* TiNbAu (#11): r2SCAN states at the Fermi level 0.80 per eV per atom
* InAsS4 (I-4): PBEsol+D3(BJ) (remark: doubtful: it includes the strain energy of another functional's geometry) formation energy -0.27 eV per atom
* Pd$_{2}$AgGa$_{6}$ (#12): r2SCAN states at the Fermi level 0.31 per eV per atom
* CsRbNpS$_{3}$ (#15): r2SCAN+rVV10 hole mass (at 3° from c) 2.8 m_e, hole mass (along b) 13 m_e, hole mass (at 3° from the normal to the bc plane) 19 m_e
* MgLaAg$_{2}$Al (#119): r2SCAN lowest optical phonon at the zone centre (negative if imaginary) 78.03 cm⁻¹
* ZnGaAlF6 (P312): r2SCAN shear modulus 14.5 GPa, Young's modulus 39.4 GPa, Poisson ratio 0.35, density 3.56 g/cm³, hydrostatic bulk modulus 39.1 GPa, universal anisotropy index 1.4
* Ag2MnF5 (C2/c): HSE06 electronic permittivity 2.76, refractive index 1.66, birefringence 0.080, reflectance below the gap 0.062, electronic polarisability 9.78 Å³ per formula unit
* TaIrPtNi (#119): PBEsol resistivity times mean free path, ρλ (mean over directions) 10.67 10⁻¹⁶ Ω m², resistivity times mean free path, ρλ (in the basal plane) 13.36 10⁻¹⁶ Ω m², resistivity times mean free path, ρλ (along c) 7.613 10⁻¹⁶ Ω m², Poisson's ratio (Hill average) 0.305, longitudinal speed of sound in a polycrystal 5.061 km/s, transverse speed of sound in a polycrystal 2.682 km/s
* Ba$_{4}$SnSb$_{4}$ (#137): r2SCAN+rVV10 calculated band gap 0.13 eV
* AgMg(SeO$_{3}$)$_{2}$ (#12): HSE06 sizes of the largest moments within atomic spheres (Ag) 0.48 μB, sizes of the largest moments within atomic spheres (O) 0.11 μB
* Ca2Ni3RhGe4 (P-4m2): r2SCAN formation energy -0.61 eV per atom
* Mg6ZnVO8 (P4/mmm): HSE06 (remark: without scattering by spins) lattice thermal conductivity along a at 300 K by the Boltzmann equation in HSE06 23.31 W/(m K), lattice thermal conductivity along b at 300 K by the Boltzmann equation in HSE06 23.31 W/(m K), lattice thermal conductivity along c at 300 K by the Boltzmann equation in HSE06 20.03 W/(m K), mean lattice thermal conductivity with one isotope of each element at 300 K by the Boltzmann equation in HSE06 22.90 W/(m K), lattice thermal conductivity in its best direction at 300 K by the Boltzmann equation in HSE06 23.31 W/(m K)